Crystal & Symmetry & Theory & Result \\
\hline
Sc$_2$TiFe$_5$Co & P$\bar{3}$m1 & DFT-r2SCAN & conventional cell volume (Z = 2) 253.4 Å³ \\
Os$_2$N$_3$F$_3$ & C2 & rev-vdW-DF2 & conventional cell volume (Z = 2) 194.7 Å³ \\
PrScPt & I4/mmm & DFT-r2SCAN & conventional cell volume (Z = 8) 585.8 Å³; volume per atom 24.41 Å³ \\
LaPd$_2$GeSi & I4mm & DFT-PBEsol & conventional cell volume 183.7 Å³; number of atoms in the cell 10 \\
Lu3Ga2Al2N7 & R3m & DFT-HSE06 & conventional cell volume (hexagonal axes) 452.7 Å³; number of atoms in the cell 42; volume per atom 10.78 Å³ \\
La$_3$Ag$_3$Ga & C2/m & DFT-r2SCAN & conventional cell volume (28 atoms) 753.8 Å³; volume per atom 26.92 Å³ \\
TlYNbO$_2$ & P$\bar{1}$ & DFT-r2SCAN & conventional cell volume 685.6 Å³; number of atoms in the cell 40; volume per atom 17.14 Å³ \\
ordered Ga$_{0.5}$Al$_{0.5}$Sb & P$\bar{4}$m2 & DFT-PBEsol & conventional cell volume (4 atoms) 115.9 Å³ \\
Sc2CuGe2 & C2/m & DFT-r2SCAN & conventional cell volume (Z = 4) 347.8 Å³ \\
MnRuAl2 & Fm-3m & DFT-r2SCAN & conventional cell volume (Z = 4) 217.0 Å³ \\
ordered Ca$_{0.5}$Ba$_{0.5}$H$_2$ & P$\bar{6}$m2 & DFT (LDA) & conventional cell volume (6 atoms) 80.58 Å³ \\
NbPdGa & P$\bar{6}$m2 & DFT-HSE06 & conventional cell volume (3 atoms) 47.02 Å³; volume per atom 15.67 Å³ \\
TiNbB$_4$ & P6/mmm & DFT-r2SCAN & conventional cell volume (Z = 1) 53.16 Å³ \\
TlSrFe2Br8 & P1 & r2SCAN+U+rVV10 & conventional cell volume 403.0 Å³; number of formula units Z 1 \\
Pb$_3$SnTe$_4$ & Pm$\bar{3}$m & r2SCAN+rVV10 & conventional cell volume (8 atoms) 268.9 Å³ \\
tetragonal SiS2 & I-42d & r2SCAN+D3(BJ)-ATM & conventional cell volume 261.0 Å³; number of atoms in the cell 12 \\
TiCrAs$_2$ & P$\bar{3}$m1 & DFT-r2SCAN & conventional cell volume 68.20 Å³; number of formula units Z 1 \\
Sr$_2$CaAsN & Imma & r2SCAN+rVV10 & conventional cell volume 486.0 Å³; number of formula units Z 4 \\
ordered Cs$_{0.25}$K$_{0.25}$Rb$_{0.5}$MgSb & I4mm & DFT-HSE06 & conventional cell volume (24 atoms) 826.3 Å³; volume per atom 34.43 Å³ \\
MgGa$_3$ & Pm$\bar{3}$m & DFT-r2SCAN & conventional cell volume (4 atoms) 71.16 Å³ \\
ReRh2 & Cmcm & r2SCAN+rVV10 & conventional cell volume (12 atoms) 165.1 Å³ \\
ordered HgTe$_{0.25}$S$_{0.75}$ & Pmn2$_1$ & r2SCAN+rVV10 & conventional cell volume (16 atoms) 442.7 Å³; volume per atom 27.67 Å³ \\
AuCu$_3$Hg$_4$ & P4/mmm & DFT-PBEsol & conventional cell volume (8 atoms) 132.9 Å³ \\
ordered Ba$_{0.5}$Ca$_{0.5}$Mg$_2$As$_2$ & Cmmm & SevenNet-0 (machine-learned potential) & conventional cell volume (20 atoms) 496.3 Å³; volume per atom 24.81 Å³ \\